Q: What does DFT (r2SCAN) give for BC2N (R3m)?
A: The cell volume (hexagonal axes, 12 atoms) is 69.84 Å³.

Q: What does DFT (PBE) give for cubic CsPbF3 (Pm-3m)?
A: The cell volume is 117.8 Å³, the number of atoms in the cell is 5 and the volume per atom is 23.56 Å³.